Simulation summary

Crystal; Symmetry; System; Theory; Remark; Result
Sr4Pt2Bi5; P2/m, #10; -; r²SCAN+rVV10; -; "interband part of Im ε(ω) at a photon energy of 3 eV 12; interband part of Im ε(ω) at a photon energy of 5 eV 6.0"
SrV2O2F8; C2/m; electrons; HSE06 + SOC; The electrons are so heavy that they may hop rather than move in bands, which the calculation assumes; "(S²σ/τ)_max at T = 300 K 5.7 ×10¹⁰ W/(m K² s); (S²σ/τ)_max at T = 600 K 4.3 ×10¹⁰ W/(m K² s); (S²σ/τ)_max at T = 900 K 3.1 ×10¹⁰ W/(m K² s)"
ScGaAl3N5; Imm2; -; DFT (PBEsol); -; Debye characteristic temperature from elastic data 677.0 K
glassy aluminum boron silicon oxide (B/(Al+B+Si) = 0.36, Si/(Al+B+Si) = 0.05); -; -; DFT (r2SCAN); a learned potential made the glass; static k value 6.454
LiGaBr3; P21/m, #11; -; r²SCAN+rVV10; -; "root-mean-square displacement of bromine atoms along a at 298 K 0.145 Å; root-mean-square displacement of bromine atoms along b at 298 K 0.150 Å; rms displacement of Br along c at 298 K 0.161 Å"
RbNa2H3; Immm, #71; (100) face, 7.6 Å thin film; SOGGA; doubtful: it includes the strain energy of another functional's geometry; surface energy γ 0.31 J/m2
VFe3; I4/mmm, #139; in the VPt3 lattice; DFT-LDA; doubtful; net magnetization 1.37 μ_B/atom
Na2PaSnTe4; P2/m; -; r²SCAN+rVV10; -; "ΔE_hull 27 meV per atom; cohesion energy 3.74 eV atom⁻¹; mass per unit volume 5.85 g/cm^3; energy of formation including the spin-orbit interaction -0.912 eV atom⁻¹"